{"compound": "InRh₅S₈", "space_group": "F-43m, cubic", "method": "DFT-r2SCAN", "E_above_hull [meV atom⁻¹]": 57, "cohesion energy [eV/atom]": 4.39, "total density of states (TDOS) at EF [per eV per atom]": 0.11, "Sommerfeld parameter γ from the bare DOS at EF [mJ/(mol K²)]": 3.6, "volumetric mass density [g cm⁻³]": 5.80}